Simulation summary

With DFT (r2SCAN), we obtain for AlInScY [F-43m, no. 216] an interband ε2 (0.5 eV) of 13, an interband ε2 (0.75 eV) of 16, an interband ε2 (1 eV) of 30, an interband ε2 (1.25 eV) of 40, an interband ε2 (1.5 eV) of 35 and an interband ε2 (2 eV) of 26.
Calculations on Pt2S3Te [P3m1, no. 156] (-1.5% biaxial strain parallel to (0001)) with BEEF-vdW (remark: doubtful: it relaxed to a cell whose proportions differ from the given one's by over 8%) yield a volume of 23 Å³/atom.